Calculated properties

Within r2SCAN, Ge3Si5 (I-42m, #121) is found to have a unit-cell volume of 335.8 Å³ and a number of formula units Z of 2.
Within SCC-DFTB (tight binding), Ag4Si (P-421c) is found to have a unit-cell volume of 191.7 Å³ and a number of formula units Z of 2.
Cd2Zn2S3Se (R3m, #160) was studied in PET-OMat-S+D3(BJ) (machine-learned potential), where its unit-cell volume (hexagonal axes, 24 atoms) equals 553.8 Å³.
Within MS2, AuSbS2 (P3m1) is found to have a unit-cell volume of 103.7 Å³ and a number of formula units Z of 1.
Ta4W2Ru3 (P-3m1, #164) was studied in LDA, where its unit-cell volume equals 139.5 Å³ and its number of formula units Z equals 1.
Al2PSb (P3m1, #156) was studied in PBEsol, where its unit-cell volume equals 98.34 Å³ and its number of formula units Z equals 1.
Within HSE06, Ba2Ga3Si (P6/mmm, #191) is found to have a unit-cell volume of 335.9 Å³ and a number of formula units Z of 2.
Within LDA, Hf3Zr (Pmm2, #25) is found to have a unit-cell volume of 84.01 Å³, a number of formula units Z of 1 and a volume per atom of 21.00 Å³.
Within PBEsol, Pb2Ti4O9Cl2 (C2/m) is found to have a unit-cell volume (Z = 2) of 492.4 Å³.
Within r2SCAN, Ti3Co2Au3 (P-62m) is found to have a unit-cell volume (8 atoms) of 119.5 Å³.
CsCuVO4 (Pna21) was studied in r²SCAN+U, where its unit-cell volume equals 504.6 Å³ and its number of atoms in the cell equals 28.
Cd2ZnS3 (C2, #5) was studied in PBEsol, where its unit-cell volume (Z = 4) equals 544.7 Å³.
Within RPBE+D3, zinc-blende HgSe is found to have a unit-cell volume of 241.3 Å³, a number of formula units Z of 4 and a volume per atom of 30.16 Å³.
Within AM05, TiAgAl (Immm, #71) is found to have a unit-cell volume (Z = 4) of 193.7 Å³ and a volume per atom of 16.14 Å³.
LiBi2NbO6 (P21/c) was studied in PBEsol, where its unit-cell volume (Z = 2) equals 251.6 Å³ and its volume per atom equals 12.58 Å³.
Within r2SCAN, SrPd2Al (Pmmn, #59) is found to have a unit-cell volume (Z = 2) of 177.3 Å³.
Within r²SCAN+rVV10, Dy2InTe (R-3m, #166) is found to have a unit-cell volume (hexagonal axes, 12 atoms) of 345.1 Å³.
NiGaSn (F-43m, #216) was studied in r2SCAN, where its unit-cell volume equals 206.6 Å³, its number of atoms in the cell equals 12 and its volume per atom equals 17.22 Å³.
Within PBEsol, CsNaZnS2 (C2/c, #15) is found to have a unit-cell volume (Z = 4) of 515.0 Å³.
Within PBEsol, Ge2Si (I4/mmm, #139) is found to have a unit-cell volume (Z = 2) of 104.2 Å³.
Within HSE06, Cu4Zn2Si2TeSe7 (P1, #1) is found to have a unit-cell volume (16 atoms) of 354.8 Å³.
FeRh3Pt2 (P4/mmm, #123) was studied in r2SCAN, where its unit-cell volume equals 84.42 Å³ and its number of formula units Z equals 1.
Within r2SCAN, HgAl2Te4 (P-42m) is found to have a unit-cell volume (7 atoms) of 229.9 Å³.
YIrP2 (I-4m2, #119) was studied in PET-OMat-S (machine-learned potential), where its unit-cell volume equals 147.5 Å³ and its number of formula units Z equals 2.